GeAlGaO$_4$ [#9] | DFT (PBEsol) | cell volume (Z = 4) 396.1 Å³
Sr7MgPt8F48 [R-3] | r2SCAN0 | unit cell volume (hexagonal axes) 2978 Å³ | number of atoms in the cell 192
AgAlO$_2$ [#194] | DFT (PBEsol) | volume of the unit cell 87.62 Å³ | number of formula units Z 2 | volume per atom 10.95 Å³
Ni$_4$AuAgIn$_6$ [#10] | BEEF-vdW | volume of the conventional unit cell (Z = 1) 240.6 Å³ | volume per atom 20.05 Å³